DFT results

Crystal	Space group	System	Method	Remark	Result
Ca1 Ga2 O4	Pna21, no. 33	Ca-site Pr (Pr_Ca), Wyckoff 4a (0.11, 0.0, 0), at the chemical potential limit that most favors the defect	r²SCAN with HSE06 band edges	-	formation energy with Fermi level at valence band top (charge +1) -3.56 eV; formation energy with Fermi level at valence band top (charge 0) 1.27 eV; formation energy with Fermi level at valence band top (charge -1) 6.14 eV
Ga1 Ge1 N1 Sr2	P21/m, no. 11	Ge-site B (B_Ge), in the growth environment that most promotes this defect	r²SCAN with HSE06 band edges	further charges may be stable	formation energy with Fermi level at valence band top (charge 0) 3.95 eV; formation energy with Fermi level at valence band top (charge -1) 3.99 eV
Ga1 La1 O5 Sr2	Fmmm, no. 69	La-on-Sr antisite (La_Sr), 8g (0.17, 0, 0), in the defect's most favourable growth limit	r²SCAN with HSE06 band edges	further charges may be stable	formation energy with Fermi level at valence band top (charge +1) -2.69 eV
Cd1 Cs1 Se3 Y1	Cmcm, no. 63	Se-site N (N_Se), growth environment most conducive to this defect, lattice site 4c (0, 0.94, 0.25)	r²SCAN+rVV10 with HSE06 band edges	further charges may be stable	formation energy with Fermi level at valence band top (charge +3) 3.25 eV; formation energy with Fermi level at valence band top (charge +2) 3.00 eV; formation energy with Fermi level at valence band top (charge +1) 3.39 eV; formation energy with Fermi level at valence band top (charge 0) 2.87 eV; formation energy with Fermi level at valence band top (charge -1) 3.44 eV
La2 O6 W1	Pmn21, no. 31	O interstitial (O_i), in the growth environment that most promotes this defect	r²SCAN with HSE06 band edges	further charges may be stable	formation energy with Fermi level at valence band top (charge -2) 5.77 eV
delta′-SrSiO3	-	vacancy on the Sr sublattice (V_Sr), Wyck. 4e, frac. coords 0.22 0.1 0.13, defect's lowest-energy growth limit	r²SCAN with HSE06 band edges	further charges may be stable	formation energy with Fermi level at valence band top (charge +2) 3.34 eV; formation energy with Fermi level at valence band top (charge +1) 3.66 eV; formation energy with Fermi level at valence band top (charge 0) 4.37 eV; formation energy with Fermi level at valence band top (charge -1) 4.94 eV; formation energy with Fermi level at valence band top (charge -2) 7.14 eV
La4 N2 Se3	C2/c, no. 15	vacancy on the Se sublattice (V_Se), Wyck. 4e, frac. coords 0 0.4 0.25, defect's lowest-energy growth limit	r²SCAN+rVV10 with HSE06 band edges	further charges may be stable	formation energy with Fermi level at valence band top (charge +2) -3.33 eV; formation energy with Fermi level at valence band top (charge +1) -1.72 eV
Li1 O2 Pr1	P21/c, no. 14	O-site C (C_O), Wyck. 4e, frac. coords 0.41 0.24 0.98, defect's lowest-energy growth limit	r²SCAN with HSE06 band edges	further charges may be stable	formation energy with Fermi level at valence band top (charge -2) 9.69 eV
Li1 O2 Sc1	I41/amd, no. 141	vacancy on the Li sublattice (V_Li), in the growth environment that most promotes this defect	r²SCAN with HSE06 band edges	-	formation energy with Fermi level at valence band top (charge +2) 1.47 eV; formation energy with Fermi level at valence band top (charge 0) 2.01 eV; formation energy with Fermi level at valence band top (charge -1) 2.95 eV
Lu2 O6 W1	P212121, no. 19	O interstitial (O_i), in the growth environment that most promotes this defect	r²SCAN with HSE06 band edges	-	formation energy with Fermi level at valence band top (charge +2) -0.49 eV; formation energy with Fermi level at valence band top (charge +1) 0.75 eV; formation energy with Fermi level at valence band top (charge 0) 2.29 eV; formation energy with Fermi level at valence band top (charge -1) 5.12 eV; formation energy with Fermi level at valence band top (charge -2) 7.58 eV
TiSn2O4	P42/mbc	N on O's site, site 8h at 0.1 0.62 0, in the growth that favours it most	r²SCAN with HSE06 band edges	further charges may be stable	formation energy with Fermi level at valence band top (charge 0) 2.12 eV; formation energy with Fermi level at valence band top (charge -1) 2.42 eV
ilmenite-type ZnGeO3	-	O-site N (N_O), in the growth environment that most promotes this defect	r²SCAN with HSE06 band edges	-	formation energy with Fermi level at valence band top (charge 0) 2.91 eV; formation energy with Fermi level at valence band top (charge -1) 5.31 eV